Calculated properties

## orthorhombic MoCu (space group Pmma, No. 51)
PBEsol results
conventional cell volume (Z = 2): 53.48 Å³

## trigonal Al$_{3}$Se$_{2}$S (space group P3m1, No. 156)
HSE06+D3(BJ) results
conventional cell volume (12 atoms): 272.5 Å³

## rhombohedral Ga$_{2}$NAs (space group R3m, No. 160)
PBEsol results
conventional cell volume (hexagonal axes): 200.1 Å³
number of atoms in the cell: 12

## rhombohedral IrAlSi$_{6}$ (space group R$\bar{3}$, No. 148)
HSEsol results
conventional cell volume (hexagonal axes): 381.1 Å³
number of atoms in the cell: 24